Simulation summary

P21/c MoO2(010) on Pa-3 SrN2O6(111) / r2SCAN+rVV10 (remark: this method failed a lab check: work of separation) / separation work 0.879 J/m^2
CaSbF₅ (C2/c) / HSE06 hybrid DFT / computed band gap 4.04 eV
tetragonal barium titanate, O vacancy defect, 1b (0.5, 0.5, 0.04) / DD-RSH-CAM (remark: further charges may be stable; By its imaginary polar vibration the perfect crystal would distort at 0 K, and these numbers are for the undistorted form) / spectral width of the emission at T = 300 K (h⁺ capture, initial q = +1) 0.74 eV
Ba2Zn7In (P-4m2) / r2SCAN meta-GGA / free-carrier plasma frequency 4.51 eV / RMS Fermi velocity 4.95 ×10⁵ m/s / product of electrical resistivity ρ and carrier mean free path λ 13.8 ×10⁻¹⁶ Ω m² / lowest Drude plasma frequency 3.73 eV / Drude plasma energy (maximum over directions) 4.85 eV / ρ_0λ along the best axis 11.4 ×10⁻¹⁶ Ω m²
Nb₃Au₂ (I4/mmm) / r2SCAN meta-GGA / average volume of niobium atoms by Bader partitioning 15.9 Å³ / average volume of gold atoms by Bader partitioning 20.0 Å³
CaSe₂O₆ (P2₁/c) / r2SCAN meta-GGA / electron m* at 16° relative to the a axis 1.3 mₑ / electron effective mass at 16° from c* 4.0 mₑ / electron effective mass along the b axis 11 mₑ
Cu(001)/N-terminated ε-Fe2N-type Ta₂N(0001) stack / r2SCAN+rVV10 / ideal work of separation (W_sep) 2.10 J/m^2 / work of adhesion (capped at twice the metal surface energy) 2.10 J/m^2 / contact angle 88 deg / interfacial distance 1.57 Å
Ca₃RhO₆ (R-3), 300 K / r2SCAN meta-GGA / median free path ℓ of the phonons that carry heat 55 nm / median velocity of the phonons responsible for heat conduction 3.2 km s⁻¹ / median τ of heat-carrying phonons 15 ps
melilite-type Ba₂MgGe₂O₇, electron transport / r2SCAN + SOC / 600 K Seebeck coefficient when doped to 1e+18 carriers per cubic centimeter -472 uV/K / 600 K Seebeck coefficient when doped to 1e+19 carriers per cubic centimeter -277 uV/K / 600 K Seebeck coefficient when doped to 1e+20 carriers per cubic centimeter -110 uV/K
BaAgScS3 (P21/m) / r2SCAN + SOC (remark: The undoped crystal's own electrons and holes change the coefficient by 10 μV/K or more up to 10¹⁸ per cm³ at 900 K, and the second set's often at heavier doping and lower temperature too. Those values hang on the gap, and on giving electrons and holes the same relaxation time. r2SCAN usually makes a gap too narrow. HSE06 gives these bands a gap of 1.66 eV) / undoped electrical conductivity over relaxation time along the best-conducting direction at 600 K 0.00038 ×10¹⁸ per Ω m s / undoped electrical conductivity over relaxation time along the best-conducting direction at 900 K 0.020 ×10¹⁸ per Ω m s / electrical conductivity divided by relaxation time (undoped, second-best conducting axis, 600 K) 0.00020 ×10¹⁸ per Ω m s / electrical conductivity divided by relaxation time (undoped, second-best conducting axis, 900 K) 0.010 ×10¹⁸ per Ω m s / smallest principal value of intrinsic σ/τ at 600 K 4.6e-05 ×10¹⁸ per Ω m s / smallest principal value of intrinsic σ/τ at 900 K 0.0019 ×10¹⁸ per Ω m s
CaPt₂O₄ (P4₂/mmc) / r2SCAN meta-GGA / abs(C_Q) for O 6.20 MHz / highest nuclear quadrupole resonance frequency of oxygen 1.69 MHz
VCr₂Ru (F-43m) / r2SCAN meta-GGA / bulk modulus 164 GPa
K₂SrMgCl₆ (P2₁/c) / r2SCAN+rVV10 / potassium electric field gradient (V_zz) -0.89 ×10²¹ V/m² / EFG asymmetry parameter η at the K site 0.32 / abs(C_Q) for K 1.29 MHz / highest nuclear quadrupole resonance frequency of potassium 0.658 MHz / strontium electric field gradient (V_zz) 0.53 ×10²¹ V/m² / EFG asymmetry parameter η at the Sr site 0.88
ScMn₂BC (Cmcm) / r2SCAN meta-GGA / ε_2^inter(0.5 eV) 57 / ε_2^inter(0.75 eV) 58 / ε_2^inter(1 eV) 31 / ε_2^inter(1.25 eV) 36 / ε_2^inter(1.5 eV) 29 / ε_2^inter(2 eV) 24
Zr₂Pd₄Cu₃ (C2/m) / r2SCAN meta-GGA / elastic modulus c44 84.3 GPa / elastic modulus c55 46.9 GPa / elastic modulus c66 70.1 GPa / elastic modulus c15 16.0 GPa / elastic modulus c25 4.0 GPa / elastic modulus c35 -30.3 GPa
Cu9Al4 (P-43m) / r2SCAN meta-GGA / shear modulus 79 GPa / Young's modulus E 201 GPa [observed: Young's modulus = 150 GPa]